Simulation summary

Formula & Space group & Case & Method & Result \\
\hline
O5Si2Sr & Cmce, orthorhombic & (110) face, terminated by half a layer of Si2O4, with SrSiO3, SrSiO3 and Si2O4 beneath & DFT (r2SCAN) & filled surface states above valence top 0.41 eV; empty surface states below conduction bottom 0.11 eV; tensile surface stress averaged over directions -0.1 N/m \\
F2La2OSe & R-3m, rhombohedral & (10-17) face, F-terminated, with O beneath & DFT (r2SCAN) & filled surface states above valence top 0.37 eV; tensile surface stress averaged over directions 0.9 N/m \\
H2KO2P & C2/c, monoclinic & (010) face, terminated by 2 H, with K beneath & DFT (r2SCAN) & filled surface states above valence top 0.12 eV; tensile surface stress averaged over directions 0.0 N/m \\
LaO12Sb5 & R-3m, rhombohedral & (0001) face, terminated by half a layer of La, with Sb beneath & DFT (r2SCAN) & filled surface states above valence top 0.20 eV; empty surface states below conduction bottom 0.79 eV; tensile surface stress averaged over directions 0.0 N/m \\